DFT results

r2SCAN+SOC gives CuGeON (space group Pmc21) (remark: The undoped crystal's own electrons and holes change the coefficient by 10 μV/K or more up to 10¹⁸ per cm³ at 900 K, and the second set's often at heavier doping and lower temperature too. Those values hang on the gap, and on giving electrons and holes the same relaxation time. r2SCAN usually makes a gap too narrow. HSE06 gives these bands a gap of 2.30 eV) a undoped Seebeck coefficient (a, 600 K) of -440 μV/K, a undoped Seebeck coefficient (a, 900 K) of -352 μV/K, a undoped Seebeck coefficient (b, 600 K) of -1076 μV/K, a undoped Seebeck coefficient (b, 900 K) of -769 μV/K and a undoped Seebeck coefficient (c, 900 K) of -16 μV/K.
HSE06+SOC gives Ge3Se2S (space group C2/m) a undoped Seebeck coefficient (300 K) of 178 μV/K, a undoped Seebeck coefficient (600 K) of 108 μV/K and a undoped Seebeck coefficient (900 K) of 77 μV/K.
r2SCAN+SOC predicts that Y4Te3Se2S2 (space group C2/m) has a undoped Seebeck coefficient (900 K) of -661 μV/K.
r2SCAN+SOC gives Hg2CdSeS2 (space group Cmc21) (remark: The undoped crystal's own electrons and holes change the coefficient by 10 μV/K or more up to 10¹⁹ per cm³ at 600 K and up to 10²⁰ at 900 K, and the second set's often at heavier doping and lower temperature too. Those values, of which some even have their sign reversed, hang on the gap, and on giving electrons and holes the same relaxation time. r2SCAN usually makes a gap too narrow. HSE06 gives these bands a gap of 0.79 eV) a undoped Seebeck coefficient (a, 300 K) of -399 μV/K, a undoped Seebeck coefficient (a, 600 K) of -192 μV/K, a undoped Seebeck coefficient (a, 900 K) of -134 μV/K, a undoped Seebeck coefficient (b, 300 K) of -386 μV/K, a undoped Seebeck coefficient (b, 600 K) of -190 μV/K and a undoped Seebeck coefficient (b, 900 K) of -134 μV/K.
DFT-HSE06 predicts that SmIrSi3 (space group I4mm) has a undoped Seebeck coefficient (a, 300 K) of 4 μV/K, a undoped Seebeck coefficient (a, 600 K) of 6 μV/K, a undoped Seebeck coefficient (a, 900 K) of 5 μV/K, a undoped Seebeck coefficient (c, 300 K) of 4 μV/K, a undoped Seebeck coefficient (c, 600 K) of 8 μV/K and a undoped Seebeck coefficient (c, 900 K) of 12 μV/K.
HSE06+SOC predicts that AgAuP3 (space group C2/m) has a undoped Seebeck coefficient (best conducting, 300 K) of -671 μV/K, a undoped Seebeck coefficient (best conducting, 600 K) of -393 μV/K, a undoped Seebeck coefficient (best conducting, 900 K) of -299 μV/K, a undoped Seebeck coefficient (second, 300 K) of 11 μV/K, a undoped Seebeck coefficient (second, 600 K) of 47 μV/K and a undoped Seebeck coefficient (second, 900 K) of 66 μV/K.
r2SCAN+SOC gives Lu3BiO3 (space group C2/m) (remark: The undoped crystal's own electrons and holes change the coefficient by 10 μV/K or more up to 10¹⁸ per cm³ at 300 K, up to 10¹⁹ at 600 K and up to 10²⁰ at 900 K, and the second set's often at heavier doping and lower temperature too. Those values hang on the gap, and on giving electrons and holes the same relaxation time. r2SCAN usually makes a gap too narrow. HSE06 gives these bands a gap of 0.48 eV) a undoped Seebeck coefficient (300 K) of 446 μV/K, a undoped Seebeck coefficient (600 K) of 271 μV/K and a undoped Seebeck coefficient (900 K) of 216 μV/K.
HSE06+SOC predicts that Zr2Ni2InBi (space group I-42d) has a undoped Seebeck coefficient (300 K) of -331 μV/K, a undoped Seebeck coefficient (600 K) of -183 μV/K and a undoped Seebeck coefficient (900 K) of -147 μV/K.
r2SCAN+SOC predicts that Y3AgO6 (space group P-1) (remark: The undoped crystal's own electrons and holes change the coefficient by 10 μV/K or more up to 10¹⁸ per cm³ at 900 K, and the second set's often at heavier doping and lower temperature too. Those values hang on the gap, and on giving electrons and holes the same relaxation time. r2SCAN usually makes a gap too narrow. HSE06 gives these bands a gap of 2.47 eV) has a undoped Seebeck coefficient (best conducting, 900 K) of 25 μV/K, a undoped Seebeck coefficient (second, 900 K) of -170 μV/K and a undoped Seebeck coefficient (third, 900 K) of -46 μV/K.
HSE06+SOC predicts that K2PdP2 (space group Cmcm) has a undoped Seebeck coefficient (900 K) of 325 μV/K.
HSE06+SOC gives Ti3Ni4Bi2Sb2 (space group I-42m) a undoped Seebeck coefficient (600 K) of -10 μV/K and a undoped Seebeck coefficient (900 K) of -50 μV/K.
r2SCAN+SOC gives ordered CdTe0.8Se0.2 (space group P3m1) (remark: The undoped crystal's own electrons and holes change the coefficient by 10 μV/K or more up to 10¹⁹ per cm³ at 900 K, and the second set's often at heavier doping and lower temperature too. Those values hang on the gap, and on giving electrons and holes the same relaxation time. r2SCAN usually makes a gap too narrow. HSE06 gives these bands a gap of 0.89 eV) a undoped Seebeck coefficient (a, 300 K) of -323 μV/K, a undoped Seebeck coefficient (a, 600 K) of -255 μV/K and a undoped Seebeck coefficient (a, 900 K) of -194 μV/K.
HSE06+SOC predicts that ordered Sc2Se2.5S0.5 (space group C2/m) has a undoped Seebeck coefficient (300 K) of -138 μV/K, a undoped Seebeck coefficient (600 K) of -103 μV/K and a undoped Seebeck coefficient (900 K) of -94 μV/K.
HSE06+SOC gives InAsSe (space group Pnma) a undoped Seebeck coefficient (600 K) of -590 μV/K and a undoped Seebeck coefficient (900 K) of -428 μV/K.
r2SCAN+SOC gives AgBiSnS3 (space group P21/m) (remark: The undoped crystal's own electrons and holes change the coefficient by 10 μV/K or more up to 10¹⁸ per cm³ at 900 K, and the second set's often at heavier doping and lower temperature too. Those values hang on the gap, and on giving electrons and holes the same relaxation time. r2SCAN usually makes a gap too narrow. HSE06 gives these bands a gap of 1.23 eV) a undoped Seebeck coefficient (best conducting, 600 K) of 193 μV/K, a undoped Seebeck coefficient (best conducting, 900 K) of 73 μV/K, a undoped Seebeck coefficient (second, 600 K) of -334 μV/K, a undoped Seebeck coefficient (second, 900 K) of -252 μV/K and a undoped Seebeck coefficient (third, 900 K) of -123 μV/K.
r2SCAN+SOC predicts that HfZrTiNi2Pd2As4 (space group Pm) (remark: The undoped crystal's own electrons and holes change the coefficient by 10 μV/K or more up to 10²⁰ per cm³ at 300 K, up to 10²¹ at 600 K and up to 10²¹ at 900 K, and the second set's often at heavier doping and lower temperature too. Those values, of which some even have their sign reversed, hang on the overlap, and on giving electrons and holes the same relaxation time. r2SCAN can close a real gap. HSE06 gives these bands no gap) has a undoped Seebeck coefficient (best conducting, 300 K) of 14 μV/K, a undoped Seebeck coefficient (best conducting, 600 K) of 36 μV/K, a undoped Seebeck coefficient (best conducting, 900 K) of 41 μV/K, a undoped Seebeck coefficient (second, 300 K) of -21 μV/K, a undoped Seebeck coefficient (second, 600 K) of -48 μV/K and a undoped Seebeck coefficient (second, 900 K) of -49 μV/K.